Calculated properties

Task: estimate the r2SCAN meta-GGA result for Ni–Pd–P metallic glass (40 at.% Ni, 40 at.% Pd and 20 at.% P) (remark: a learned potential made the glass).
Answer: specific heat capacity in the harmonic approximation at 100 K 0.205 kJ/(kg K), specific heat capacity in the harmonic approximation at 150 K 0.261 kJ/(kg K), specific heat capacity in the harmonic approximation at 200 K 0.291 kJ/(kg K), specific heat capacity in the harmonic approximation at 250 K 0.308 kJ/(kg K), specific heat capacity in the harmonic approximation at 300 K 0.318 kJ/(kg K) and specific heat capacity in the harmonic approximation at 400 K 0.329 kJ/(kg K)

Q: What does r2SCAN meta-GGA give for NaHg2AlF8 (space group C2/m)?
A: The energy above the convex hull is 52 meV per atom, the E_coh per atom is 3.61 eV atom⁻¹, the D_calc is 5.98 g/cm3 and the formation enthalpy with spin-orbit coupling is -2.552 eV atom⁻¹.

Task: estimate the r2SCAN meta-GGA result for NiTaP (space group No. 62).
Answer: number of electrons in occupied 5d states per Ta atom 4.3, tantalum 5d band centre (filled states only, Fermi level at zero) -3.67 eV, number of electrons in occupied 3d states per Ni atom 8.8, nickel 3d band centre (filled states only, Fermi level at zero) -2.97 eV, number of electrons in occupied 3p states per P atom 3.7 and phosphorus 3p band centre (filled states only, Fermi level at zero) -6.16 eV

Task: estimate the r2SCAN+rVV10 shifted to the HSE06 gap result for TlSb3S5 (space group No. 14).
Answer: calculated absorption edge offset above Eg 0.09 eV, direct absorption onset at α = 10 μm⁻¹ 2.41 eV, direct-transition absorption coefficient α(589 nm) 0.00 per μm and ideal solar cell efficiency η (thickness L = 0.5 μm, direct absorption) 17.8 %

Task: estimate the r2SCAN meta-GGA result for Al2HgSiSb4 (space group No. 82).
Answer: net magnetization 0.00 μB/atom

Q: What does r2SCAN meta-GGA give for Sc2Ba2O5 (space group No. 15)?
A: The heat of formation is -3.30 eV atom⁻¹.

Q: What does r2SCAN meta-GGA give for the (011) Ga2Pt2Mg surface (space group No. 59)?
A: The γ_surf is 1.02 J/m2.

Task: estimate the r2SCAN shifted to the HSE06 gap result for P4ON6 (space group Pc).
Answer: refractive index in the long-wavelength limit 1.82, clamped-ion dielectric permittivity ε(∞) 3.32, refractive index n (λ = 589 nm) 1.85, long-wavelength refractive-index anisotropy 0.092, refractive-index anisotropy at 589 nm 0.097 and Abbe no. 47

Task: estimate the r2SCAN meta-GGA result for Zn5Cu7La (space group No. 44).
Answer: number of electrons in occupied 3d states per Zn atom 10 and zinc 3d band centre (filled states only, Fermi level at zero) -7.67 eV

Task: estimate the r2SCAN meta-GGA result for Au5CaBaSi2 (space group No. 123).
Answer: imaginary dielectric function ε2 (interband only) at 3 eV 13 and imaginary dielectric function ε2 (interband only) at 5 eV 5.0

Q: What does r2SCAN meta-GGA give for Ba2VO7P (space group No. 8)?
A: The V quadrupolar coupling magnitude is 4.01 MHz, the highest-frequency V NQR line is 0.856 MHz, the Vzz(P) is 4.86 ×10²¹ V/m² and the ηQ(P) is 0.10.

Q: What does r2SCAN meta-GGA give for nickeline (NiAs) (space group P63/mmc)?
A: The bare intraband plasma frequency ħω_p is 6.65 eV, the lowest of the three principal unscreened plasma energies is 6.53 eV, the −Re(ε)/Im(ε) at a wavelength of 633 nm is 0.69, the solar absorptance αs (opaque) is 33 % and the daylight transmittance of a 10 nm film is 32 %.

Task: estimate the r2SCAN+rVV10 result for BaLaAlSe4 (space group P21/m).
Answer: b-axis hole effective mass 0.23 m_e, hole effective mass at 8 degrees from the direction perpendicular to the bc plane 2.4 m_e and hole effective mass at 8° from the c axis 5.1 m_e

Q: What does r2SCAN+rVV10 give for C10H18N4O4S3 (space group No. 2)?
A: The energy above the convex hull is 290 meV per atom, the E_coh per atom is 4.27 eV atom⁻¹ and the D_calc is 1.53 g/cm3.

Q: What does r2SCAN shifted to the HSE06 gap give for Ru3Ba5O12 (space group No. 62)?
A: The calculated absorption edge offset above Eg is 0.13 eV, the direct absorption onset at α = 10 μm⁻¹ is 2.74 eV, the direct-transition absorption coefficient α(589 nm) is 0.91 per μm and the ideal solar cell efficiency η (thickness L = 0.5 μm, direct absorption) is 19.4 %.

Task: estimate the r2SCAN + SOC result for FePSe (space group No. 14) (remark: The undoped crystal's own electrons and holes change the coefficient by 10 μV/K or more up to 10¹⁹ per cm³ at 900 K, and the second set's often at heavier doping and lower temperature too. Those values, of which some even have their sign reversed, hang on the gap, and on giving electrons and holes the same relaxation time. r2SCAN usually makes a gap too narrow).
Answer: intrinsic carrier conc. (T = 600 K) 2e+16 per cm³ and intrinsic carrier conc. (T = 900 K) 1.7e+18 per cm³

Q: What does r2SCAN meta-GGA give for La4Au9Al13 (space group P-6m2)?
A: The real part of the dielectric function at 633 nm is -1.5 and the imaginary dielectric function ε2(633 nm) is 16.

Task: estimate the r2SCAN meta-GGA result for Pd3CaP2 (space group No. 12).
Answer: mean Bader effective charge QB of Ca 1.44 e, mean Bader effective charge QB of Pd -0.20 e and mean Bader effective charge QB of P -0.43 e

Q: What does PET-OMAD-S (machine-learned potential) give for VTiGe2 (space group No. 25) (-1.5% biaxial strain in the (100) plane)?
A: The E_strain is 3.468 meV per atom and the ⟨σ∥⟩ (tension positive) is -2.008 GPa.

Q: What does r2SCAN+U give for FeMgFrF6 (space group No. 74)?
A: The energy offset ΔE to the next same-spin valence band is 0.32 eV.

Q: What does r2SCAN+rVV10 give for amorphous Hf62Si38 oxide (remark: a learned potential made the glass; this method failed its lab check; its conductivities tend to be low)?
A: The vibrational thermal conductivity at 100 K in the Allen–Feldman model is 0.341 W m⁻¹ K⁻¹, the vibrational thermal conductivity at 150 K in the Allen–Feldman model is 0.462 W m⁻¹ K⁻¹, the vibrational thermal conductivity at 200 K in the Allen–Feldman model is 0.552 W m⁻¹ K⁻¹, the vibrational thermal conductivity at 250 K in the Allen–Feldman model is 0.619 W m⁻¹ K⁻¹, the vibrational thermal conductivity at 400 K in the Allen–Feldman model is 0.735 W m⁻¹ K⁻¹ and the vibrational thermal conductivity at 500 K in the Allen–Feldman model is 0.775 W m⁻¹ K⁻¹.

Task: estimate the GW (G0W0@r2SCAN) result for α-V2Zn2O7 (space group No. 15).
Answer: calculated band gap Eg 4.56 eV

Q: What does rSCAN give for WNb (space group No. 227) (-3% uniaxial strain along [001], other dimensions held)?
A: The calculated band gap Eg is 0.00 eV.

Q: What does r2SCAN meta-GGA give for the (10-12) TiScSbO6 surface (space group No. 163) (top layer 2 O, then 2 O and TiSb)?
A: The γ_surf is 1.00 J/m2.